Within r2SCAN+rVV10, a P63/mmc Ru (10-10)/P4mm PbTiO3 (100) stack is found to have a shortest film–substrate distance of 2.09 Å and an interface dipole (ID) of 0.739 eV.

NiPtAu2 in P4mm was studied in DFT (r2SCAN), where its computed band gap Eg equals 0.00 eV.

orthorhombic La2GaSi in Amm2, no. 38 was studied in DFT (r2SCAN), where its ħω_p (intraband, unscreened) equals 2.67 eV, its minimum principal-axis bare plasma energy ħω_p,min equals 1.79 eV, its first (lowest) plasmon energy equals 12.57 eV, its αs (opaque sample) equals 51 %, its T_vis of a 10 nm film equals 25 % and its hyperbolic bandwidth equals 0.00 eV.

Within r2SCAN shifted to the HSE06 gap, orthorhombic Y2NpO6 in Immm, no. 71 is found to have a refractive index along the a axis at 589 nm of 2.90, a nb(589 nm) of 2.39 and a refractive index along the c axis at 589 nm of 2.43.